DFT results

Mn4Fe in I4/m was studied in r2SCAN-L (remark: other calculations of this phase find no net moment), where its net magnetic moment equals 6.5 μB per formula unit.